According to r2SCAN shifted to the HSE06 gap, RuSe$_2$ in Pnnm, orthorhombic has a computed absorption onset relative to the band gap of 0.61 eV, a direct-transition absorption onset at α = 10 × 10⁴ cm⁻¹ of 2.13 eV, an α at 589 nm (direct transitions only) of 6.7 per μm and an ideal solar cell efficiency for a 0.5 μm thick absorber with direct absorption only of 14.3 %.
At the r²SCAN level, K$_2$RhOs$_3$O$_{12}$ in R$\bar{3}$m, rhombohedral shows a g(E$_F$) of 0.36 per eV per atom.
According to r²SCAN, CoPdPt in Cmcm, orthorhombic has an ε″ (interband, 0.5 eV) of 66, an ε″ (interband, 0.75 eV) of 64, an ε″ (interband, 1 eV) of 65, an ε″ (interband, 1.25 eV) of 51, an ε″ (interband, 1.5 eV) of 43 and an ε″ (interband, 2 eV) of 27.
According to r²SCAN, MgFePd$_6$ in P4/mmm, tetragonal ((001) biaxial strain, ε = -2%) has a DOS within ~0.2 eV of E$_F$ of 0.744 states/eV per atom, a DOS spin polarization near E$_F$ of -26.49 % and a largest local magnetic moment (spin contribution) of 3.442 Bohr magnetons.
According to r²SCAN, Na2Tm2US6 in No. 12 has an electron DOS mass m$_{de}$ of 12 m₀, a conduction band effective density of states N$_c$ at 300 K of 1e+21 cm⁻³, a spacing of the two lowest conduction bands in the spin channel of the CBM of 0.16 eV, an effective mass (holes) of 45 m₀, a valence-band density-of-states effective mass of 20 m₀ and an effective valence band density of states (300 K) of 2.2e+21 cm⁻³.
According to AM05, Zn substituting for Si (Zn$_{Si}$) in VSi$_2$ in P3$_2$12, trigonal (site fraction 1/18) has a DOS within ~0.4 eV of E$_F$ of 0.462 states/eV per atom.
At the GGA-PBEsol level, CrFe$_3$ in Pm$\bar{3}$n, cubic (remark: doubtful) shows a DOS within ~0.2 eV of E$_F$ of 0.832 states/eV per atom, a DOS spin polarization near E$_F$ of -34.02 %, a Voigt–Reuss–Hill shear modulus of 117.3 GPa, an E$_{VRH}$ of 295.1 GPa, an elastic stiffness constant C$_{11}$ of 447.4 GPa and an elastic stiffness constant C$_{12}$ of 80.61 GPa.
According to r²SCAN, K$_2$CaPuO$_6$ in Fm$\bar{3}$m, cubic has a n(K 3p) per atom summed over filled states of 6.0, a mean energy of the filled potassium 3p states measured from the valence band edge of -11.59 eV, a n(Pu 6d) per atom summed over filled states of 1.7, a mean energy of the filled plutonium 6d states measured from the valence band edge of -3.07 eV, a n(Pu 5f) per atom summed over filled states of 4.7 and a mean energy of the filled plutonium 5f states measured from the valence band edge of -2.23 eV.
According to PBEsol+D3, InGa2AlN2P2 in Pm has an enthalpy of mixing ΔH$_{mix}$ from the Amm2 end members Ga$_3$AlN$_2$P$_2$ and In$_3$AlN$_2$P$_2$ of 11.27 meV atom⁻¹.
According to SevenNet-l3i5+D3(BJ) (machine-learned potential), BaSbAsO6 in P312 has a formation energy per atom of -1.89 eV per atom.
At the r²SCAN level, Sr2Ir2Zn in Immm shows a log-log slope of magnetic moment versus volume of 2.86 and a hydrostatic bulk modulus of 76.1 GPa.
At the r²SCAN level, Fe$_2$RhPt$_4$Cu(102) in P4mm, tetragonal shows a surface energy of 2.10 J m-2.
According to r²SCAN, Cu$_3$ScO$_6$ in Cmmm, orthorhombic (T = 300 K) has a lattice contribution to the thermal conductivity of 11 W/(m·K), a lattice contribution to thermal conductivity in the isotopically pure limit of 11 W/(m·K), a lattice contribution to the thermal conductivity with 100 nm grains of 5.7 W/(m·K), a phonon thermal diffusivity of 3.6 mm²/s, an isochoric volumetric heat capacity of 3.10 MJ/(m³ K) and an anharmonic linewidth/frequency (heat-capacity-weighted, %) of 3.9.
At the r2SCAN + SOC level, FeAu8 in I4/mmm shows an anisotropy constant K of 0.28 MJ/m³ and a magnetocrystalline anisotropy energy of 0.27 meV per magnetic atom.
At the rev-vdW-DF2 level, Ba2N in R-3m shows a DOS within ~0.2 eV of E$_F$ of 0.595 states/eV per atom and a mean carrier speed at the Fermi energy of 2.951 10⁵ m/s.
According to r²SCAN, LuB$_2$C$_2$(101) in P4/mbm, tetragonal (terminated by a half-occupied layer of Lu over BC) has an outward displacement of the outermost Lu atoms relative to the slab centre of -0.21 Å.